Computed values

anti-Ruddlesden–Popper As2Ca4O in No. 139 by PBEsol+D4+SOC -> cell volume 304.8 Å³, number of atoms in the cell 14
Tl2HgNpBr6 in R3 by r²SCAN+rVV10 -> cell volume V (hexagonal axes, Z = 3) 1187 Å³, volume per atom 39.58 Å³
Rb5FeO4 in Pmn21 by r²SCAN -> cell volume 444.2 Å³, number of atoms in the cell 20
C3Cr2Ta2 in No. 12 by PET-OMat-S (machine-learned potential) -> unit cell volume 153.5 Å³, number of formula units Z 2
C2FeV2 in No. 63 by r²SCAN -> unit-cell volume 186.2 Å³, number of atoms in the cell 20, volume per atom 9.310 Å³
Zn3Mg2STe4 in R3m by HSE06 -> unit-cell volume (hexagonal axes, 30 atoms) 865.1 Å³
CoFeNb10 in No. 139 by PBEsol -> cell volume V (Z = 2) 390.8 Å³
YSc2InN4 in I-4m2 by PBEsol -> unit cell volume (16 atoms) 197.6 Å³, volume per atom 12.35 Å³
HfO8W2 in No. 15 by r²SCAN+rVV10 -> volume of the conventional unit cell (Z = 4) 551.8 Å³
Mg6PdIn3 in P4/mmm by r²SCAN -> volume of the unit cell 211.9 Å³, number of atoms in the cell 10, volume per atom 21.19 Å³
O6Si2Sn in No. 21 by rigid-ion Morse (force field) -> cell volume 302.5 Å³, number of atoms in the cell 18
NiSe2 in No. 194 by r²SCAN+rVV10 -> unit cell volume (6 atoms) 121.0 Å³